Compound, Symmetry, Theory, Result
BaCu2Sb3, I4/mmm, r2SCAN+rVV10, E above hull 78 meV per atom; cohesive energy (E_coh) 3.53 eV per atom; electronic DOS g(EF) 0.24 per eV per atom; unrenormalized Sommerfeld coefficient γ0 3.36 mJ/(mol K²); density 7.08 g/cm3; DFT+SOC formation energy -0.385 eV per atom
Ti8NiRh3, P4/mmm, r²SCAN, E above hull 4 meV per atom; cohesive energy (E_coh) 5.44 eV per atom; electronic DOS g(EF) 0.47 per eV per atom; unrenormalized Sommerfeld coefficient γ0 13.4 mJ/(mol K²); density 6.91 g/cm3